Simulation summary

Task: estimate the HSE06+D3 result for monoclinic Ba₂GeP₂ (space group P2₁/c, No. 14).
Answer: unit-cell volume 559.8 Å³ and number of atoms in the cell 20

Q: What does PET-OMat-S+D3(BJ) (machine-learned potential) give for GeSi2O6 (space group C222)?
A: The cell volume V is 264.4 Å³, the number of formula units Z is 2 and the volume per atom is 14.69 Å³.

Task: estimate the DFT-r2SCAN result for cubic Ta₆NbGa (space group Pm3̄, No. 200).
Answer: volume of the unit cell (8 atoms) 142.1 Å³ and volume per atom 17.76 Å³

Task: estimate the PET-MAD-S 1.6 (machine-learned potential) result for monoclinic Ga₂AlInAs₂BiSb (space group Pm, No. 6).
Answer: cell volume (Z = 1) 223.3 Å³

Task: estimate the CHGNet 0.3.0+D3(BJ) (machine-learned potential) result for monoclinic zinc selenate (space group P2/c, No. 13).
Answer: cell volume (12 atoms) 123.9 Å³

Q: What does HISS give for cubic MgAuIn (space group F4̄3m, No. 216)?
A: The unit-cell volume (12 atoms) is 269.8 Å³.

Q: What does DFT-PBEsol give for orthorhombic CoNi₅ (space group Cmmm, No. 65)?
A: The cell volume is 124.5 Å³ and the number of atoms in the cell is 12.

Task: estimate the DFT-r2SCAN result for monoclinic Ba₂Pd₆SnSi (space group C2/m, No. 12).
Answer: unit-cell volume 451.6 Å³ and number of formula units Z 2

Task: estimate the DFT-PBEsol result for triclinic K₃Rb₅Pd₄S₄Se₄ (space group P1, No. 1).
Answer: cell volume V 526.8 Å³ and number of formula units Z 1

Task: estimate the GFN1-xTB (tight binding) result for InGa3N3As (space group Amm2).
Answer: unit cell volume (Z = 2) 257.9 Å³

Task: estimate the DFT-PBEsol result for cubic TiTaRe₂ (space group Fm3̄m, No. 225).
Answer: unit cell volume 245.4 Å³ and number of formula units Z 4

Task: estimate the PET-OMat-S (machine-learned potential) result for monoclinic TaVH (space group Cm, No. 8).
Answer: cell volume V 68.58 Å³ and number of formula units Z 2

Task: estimate the DFT-r2SCAN result for YHf2CuGa2 (space group Cmcm).
Answer: unit-cell volume 470.9 Å³ and number of atoms in the cell 24

Q: What does DFT (LDA) give for trigonal Zn₆TeS₅ (space group P31m, No. 157)?
A: The unit cell volume (12 atoms) is 243.2 Å³.

Task: estimate the DFT-r2SCAN result for cubic BaTaO₃ (space group Pm3̄m, No. 221).
Answer: unit cell volume 68.72 Å³ and number of atoms in the cell 5

Task: estimate the PET-OMAD-S (machine-learned potential) result for MoW5Ir4Ni2 (space group Cm).
Answer: conventional cell volume (24 atoms) 343.4 Å³